Simulation summary

- Ni(NO3)2 (P2_1/c): r2SCAN+U+rVV10 theoretical density 3.29 g/cm³, energy relative to competing phases -136 meV atom⁻¹